Computed values

Cs2TcO4 [Pnma] by r²SCAN -> Curie Weiss temperature -2.4 K